First-principles data

Calculations on AlGa$_2$Ta (I4/mmm) with DFT (LDA) yield a cell volume V of 119.6 Å³ and a number of atoms in the cell of 8.
Calculations on Ag$_3$Mg$_2$Sr (P6/mmm) with PET-OMat-S (machine-learned potential) yield a unit cell volume (6 atoms) of 140.6 Å³ and a volume per atom of 23.43 Å³.
With DFT (PBEsol), we obtain for ordered Cd$_{0.4}$Hg$_{0.6}$Se (I$\bar{4}$m2) a conventional cell volume of 573.1 Å³, a number of atoms in the cell of 20 and a volume per atom of 28.65 Å³.
Calculations on zinc-blende AlP (F-43m) with DFT (PBEsol) yield a cell volume V (Z = 4) of 163.8 Å³.